Simulation summary

## monoclinic C$_{4}$H$_{12}$CuN$_{10}$O$_{2}$ [P2$_{1}$/c]
r2SCAN+rVV10 results
energy above hull: 204 meV/atom
cohesive energy: 4.22 eV/atom
density: 1.93 g/cm³

## orthorhombic Al$_{9}$Ir$_{3}$Ca$_{2}$ [Cmcm], (110) surface plane, Al-terminated, with CaIr$_{2}$Al$_{5}$ beneath
r2SCAN meta-GGA results
tensile surface stress averaged over directions: 2.3 N/m

## Mg$_{3}$P$_{2}$O$_{8}$(011) [P2$_{1}$/c]/BaCu$_{2}$Se$_{2}$(001) [Pnma]
r2SCAN+rVV10 with HSE06 band edges results
valence offset (film less substrate): -4.14 eV
conduction offset (film less substrate): 1.42 eV

## tetragonal TiTe$_{4}$ [P4/mcc]
r2SCAN meta-GGA results
bulk modulus: 30 GPa

## tetragonal Bi$_{2}$MgLa [P4/nmm]
r2SCAN+rVV10 results
electrons per atom (filled shells, La 5d): 2.3
electrons per atom (filled shells, La 4f): 0.2
band centre from the Fermi level (filled shells, La 4f): -1.78 eV
electrons per atom (filled shells, Bi 6s): 1.7
band centre from the Fermi level (filled shells, Bi 6s): -11.32 eV
electrons per atom (filled shells, Bi 6p): 3.7

## tetragonal Hg$_{2}$Zn$_{3}$S$_{4}$Se [I$\bar{4}$m2]
revTPSS results
hole mass (harmonic mean over directions): 0.209 m_e

## orthorhombic Co$_{2}$YGeC [Cmcm]
r2SCAN meta-GGA results
largest atomic moment: 0.50 μB
magnetisation: 0.00 T
size of the spin polarisation at Fermi level: 0.00 %
lead of parallel spins over the best other order: -4 meV per magnetic atom

## monoclinic CuNa$_{2}$F$_{4}$ [P2$_{1}$/c]
r2SCAN+U results
remark: the magnetic order is undecided
largest atomic moment: 0.80 μB
magnetisation: 0.14 T
lead of parallel spins over the best other order: 0.0 meV per magnetic atom